Simulation summary

| Compound | Symmetry | Functional | Result |
|---|---|---|---|
| CdYSn2 | P4/mmm | LDA | unit cell volume (4 atoms) 92.67 Å³ |
| Ta3NbGa2 | Amm2 | PBEsol | cell volume 200.7 Å³; number of atoms in the cell 12 |
| RuCo₂Cu₄Au₂ | Immm, orthorhombic | PET-OMat-S (machine-learned potential) | unit-cell volume 240.8 Å³; number of atoms in the cell 18 |
| SrCuOS | Cmcm, orthorhombic | PBEsol | unit cell volume 294.0 Å³; number of formula units Z 4; volume per atom 18.37 Å³ |
| LuPdGe | P-62m, hexagonal | r2SCAN | cell volume V 166.8 Å³; number of atoms in the cell 9; volume per atom 18.53 Å³ |
| Cu₃PS₂Se₂ | C2, monoclinic | r2SCAN | unit cell volume 299.4 Å³; number of atoms in the cell 16 |
| MoTeO4 | Cmmm | PET-OMat-S (machine-learned potential) | volume of the unit cell (12 atoms) 159.2 Å³ |
| BaRhPt | Imma | r2SCAN | cell volume V (Z = 4) 247.4 Å³; volume per atom 20.62 Å³ |